compound & space group & system & theory & remark & result \\
\hline
Sr$_2$Zn$_4$Ga$_3$Sn & P$\bar{4}$m2 & external pressure of 2 GPa & TPSS & - & D(E) averaged from about 0.2 eV below to about 0.2 eV above E$_F$ 0.337 states/eV per atom \\
L12 CrPd3 & Pm-3m & +2.25% shear strain between [110] and [001] & BLYP & not the ground state & magnetic moment 0.8 μB per atom \\